Computed values

Formula & Symmetry & Theory & Result \\
\hline
Nd4S3Br6 & C2/c & r2SCAN+rVV10 & unit cell volume (Z = 4) 1438 Å³ \\
TaVS5 & C2/m & PET-MAD-S 1.6 (machine-learned potential) & cell volume V 879.3 Å³; number of atoms in the cell 28; volume per atom 31.40 Å³ \\